First-principles data

## orthorhombic LaGaO3 [Pnma]
HSE06 results
unit-cell volume: 236.0 Å³
number of formula units Z: 4

## cyclohexasulfur (S)
HSE06+D3 results
cell volume (hexagonal axes, 18 atoms): 468.4 Å³

## Ba2BiBr [R-3m]
HSEsol results
volume of the conventional unit cell (hexagonal axes, 12 atoms): 500.7 Å³

## Ba3Pb3Ta4S16 [C2/m]
PBEsol results
volume of the unit cell: 1426 Å³
number of atoms in the cell: 52

## YHf4C5 [I4/m]
r²SCAN results
volume of the conventional unit cell: 262.4 Å³
number of atoms in the cell: 20

## LiLaHfTiO6 [F-43m]
PBE results
volume of the unit cell: 508.5 Å³
number of formula units Z: 4
volume per atom: 12.71 Å³

## CaHf4N5 [I4/m]
r²SCAN results
cell volume: 238.8 Å³
number of formula units Z: 2
volume per atom: 11.94 Å³

## SnCd3Se2Te2 [Pm]
rVV10 results
volume of the unit cell (8 atoms): 222.4 Å³
volume per atom: 27.80 Å³

## ZrPt9Ga2 [P4/mmm]
r²SCAN results
conventional cell volume: 184.7 Å³
number of atoms in the cell: 12

## La2Rh2Ag [P2/m]
HISS results
conventional cell volume: 119.4 Å³
number of atoms in the cell: 5

## CaPdCl6 [P-31c]
r2SCAN+rVV10 results
cell volume: 414.9 Å³
number of formula units Z: 2

## TaWMoP3 [P3m1]
r²SCAN results
unit-cell volume (Z = 1): 89.15 Å³